Task: estimate the r²SCAN result for Ba3PtO4 (I4/mmm).
Answer: elastic constant C11 209 GPa, elastic constant C12 120 GPa, elastic constant C13 31.7 GPa, elastic constant C33 116 GPa, elastic constant C44 10.8 GPa and elastic constant C66 87.2 GPa

Q: What does PET-OMat-S (machine-learned potential) give for SrCaMgH6 (P-3m1) (2 + 2 superlattice)?
A: The ΔE_f is -0.4 eV per atom.

Q: What does r²SCAN give for RhTh (Cmcm)?
A: The resistivity temperature coefficient α at 300 K is 0.34 % per K, the volume resistivity at 77 K is 2.9 μΩ·cm, the lowest 8 nm nanowire resistivity among the three axes at 300 K is 20 μΩ·cm, the 300 K current-weighted mean free path of conduction electrons is 9.0 nm, the Drude scattering time τ at 300 K is 12 fs and the electron thermal conductivity k_e at 300 K (WF law) is 53 W m⁻¹ K⁻¹.

Q: What does r²SCAN+rVV10 give for Ba3CeCrS6 (R-3c)?
A: The total magnetic moment per atom is 0.1 μB per atom.

Q: What does r²SCAN+U give for Ag2MnO8SrV2 (C2/c)?
A: The average spin moment m_s per Mn site including the moments it induces is 5 μB.

Task: estimate the r²SCAN result for Nb2CAs MAX phase (P63/mmc).
Answer: one-dimensional r.m.s. amplitude of vibration of niobium atoms at 298 K 0.055 Å, one-dimensional r.m.s. amplitude of vibration of carbon atoms at 298 K 0.065 Å and one-dimensional r.m.s. amplitude of vibration of arsenic atoms at 298 K 0.057 Å

Q: What does r²SCAN give for Mn3Fe (Pmm2)?
A: The resistivity–mean free path product along the worst axis is 42.5 ×10⁻¹⁶ Ω m².

Task: estimate the GGA-PBEsol result for Hg3MgSSe2Te (Cm) (-2.4% isotropic strain within the (100) plane).
Answer: lowest Γ-point phonon frequency excluding acoustic modes (imaginary reported as negative) 20.10 1/cm

Q: What does r²SCAN with HSE06 band edges give for aluminum on the silicon site in ABW-type AlO4RbSi (remark: further charges may be stable)?
A: The ZPL of the conduction-band-to-defect transition (initial charge state 0) is 3.87 eV, the Franck–Condon relaxation energy on electron trapping by the 0 charge state is 1.46 eV, the average vibrational quantum for electron capture by a centre of charge 0 is 70 meV, the Huang–Rhys factor (lower bound) for electron capture in the 0 charge state is 21.1, the classical NMP barrier (e⁻ capture, initial charge state 0) is 0.99 eV and the emission maximum assuming radiative electron capture by a center of charge 0 is 2.40 eV.

Q: What does r²SCAN give for AsCr2HK2O10 (P3221)?
A: The effective mass of electrons is 8.10 m_0.

Q: What does r²SCAN+rVV10 give for RbTl3Br6 (P21/c)?
A: The effective mass of electrons is 6.70 m_0.

Task: estimate the r²SCAN+rVV10 result for C8H16Au2N8Pt (P-1).
Answer: calculated minimum direct band gap 2.00 eV and calculated band gap with SOC 1.79 eV

Q: What does GGA-PBEsol give for ZrSn2C3 (Imm2)?
A: The effective mass of electrons is 0.33 m_0.

Q: What does GGA-PBEsol give for MnNiO8Se2 (P-3m1) (remark: not the ground state)?
A: The ΔE_f is -0.7 eV per atom.

Task: estimate the r²SCAN result for Ag4Ge2HgS7 (Cc).
Answer: largest component of the Pockels tensor 12.4 pm/V, largest EO figure of merit n³r 236 pm/V and maximum n³r/ε with ε along the applied field 16.5 pm/V

Q: What does r²SCAN give for CrMgSe2 (P4/mmm)?
A: The density of states at the Fermi level is 0.20 per eV per atom.

Task: estimate the r²SCAN result for Ga2LaZn2 (I4/mmm).
Answer: mean interband ε″ (800–2500 nm) 24

Q: What does MACE-MPA-0+D3(BJ) (machine-learned potential) give for HfIn2O5(001) (Cmcm) (5.4 Å thin film)?
A: The E_surf is 1.4 J m⁻².

Task: estimate the HSE06+SOC result for electrons in the conduction band of HgMgP4Si2 (I-4).
Answer: absolute Seebeck coefficient S(T = 300 K) at doping level N = 1e+18 cm⁻³ -408 uV/K, absolute Seebeck coefficient S(T = 300 K) at doping level N = 1e+19 cm⁻³ -216 uV/K, absolute Seebeck coefficient S(T = 300 K) at doping level N = 1e+20 cm⁻³ -82 uV/K and absolute Seebeck coefficient S(T = 300 K) at doping level N = 1e+21 cm⁻³ -42 uV/K

Q: What does r²SCAN+rVV10 give for As4Cd2GeSn (I-42m)?
A: The bulk elastic modulus is 60 GPa.

Task: estimate the r²SCAN result for In6Rh4Y (I-42m).
Answer: plasma frequency 2.73 eV, root mean square (RMS) electron velocity on the Fermi surface 3.35 ×10⁵ m/s, ρλ 24.4 ×10⁻¹⁶ Ω m², minimum plasma energy ħω_p 2.26 eV, maximum plasma energy ħω_p 2.94 eV and electrical resistivity times electron mean free path (ρ·λ) for transport along the best axis 21.7 ×10⁻¹⁶ Ω m²

Task: estimate the r²SCAN result for SrCd(SeO3)2 (P21/c).
Answer: electron density-of-states effective mass 3.7 m_0, effective density of states in the conduction band at 300 K 1.8e+20 per cm³, energy distance from the lowest conduction band to the next 0.00 eV, m_h* 5.1 m_0, hole DOS mass m_dh 6.3 m_0 and N_v at 300 K 3.9e+20 per cm³

Task: estimate the r²SCAN+rVV10 result for ScTiTe4 (P2/m).
Answer: ratio of absorption cross-section to particle volume for a small sphere suspended in water at wavelengths of 400 to 700 nm 20 μm²/μm³ and ratio of absorption cross-section to particle volume for a small sphere suspended in water at wavelengths of 700 to 1350 nm 7.4 μm²/μm³

Task: estimate the r²SCAN result for AsLiSn (R-3m).
Answer: lattice constant a 4.213 Å, c-axis length 26.06 Å, theoretical density 4.988 g cm⁻³ and mean distance to the closest neighbouring atom 2.680 Å